SevenNet-l3i5+D3(BJ) (machine-learned potential) gives orthorhombic LiSb3O4Cl2 in Amm2 a bulk elastic modulus of 56 GPa.
r2SCAN+rVV10 predicts that Ti2Sn3 in Cmce has a bulk elastic modulus of 99 GPa.
DFT (r2SCAN) predicts that monoclinic La5Zn2Sn5 in C2/m has a bulk elastic modulus of 55 GPa.
DFT (r2SCAN) predicts that rhombohedral NbV2C2 in R-3m has a bulk elastic modulus of 243 GPa.
r2SCAN+U predicts that A-site-ordered perovskite PrCu3Mn4O12 has a bulk elastic modulus of 214 GPa.
DFT (r2SCAN) predicts that cubic Sr12Zn6In in Im-3 has a bulk elastic modulus of 19 GPa.
DFT (r2SCAN) gives tetragonal CaFe2SiP in I4mm a bulk elastic modulus of 110 GPa.
r2SCAN+U+rVV10 gives triclinic WSe6ICl6 in P-1 a bulk elastic modulus of 17 GPa.
r2SCAN+rVV10 gives monoclinic Ge2SiAs3 in C2/m a bulk elastic modulus of 33 GPa.
r2SCAN+U gives Bi2NiO6 in P42/mnm a bulk elastic modulus of 154 GPa.
MACE-MPA-0 (machine-learned potential) predicts that tetragonal Au2HgSiTe4 in I-42m has a bulk elastic modulus of 42 GPa.
DFT (r2SCAN) gives trigonal Mg3Ni4Sn2 in P-3m1 a bulk elastic modulus of 109 GPa.